r2SCAN+rVV10 predicts that RbLiUSe3 (Cmcm) has a mean Bader atomic volume of rubidium of 28.3 Å^3, a mean Bader atomic volume of lithium of 3.5 Å^3, a mean Bader atomic volume of uranium of 21.0 Å^3 and a mean Bader atomic volume of selenium of 38.8 Å^3. HSE06 predicts that ZnPt₂CaSi (P4/nmm, no. 129) has a calculated band-gap energy of 0.0 eV.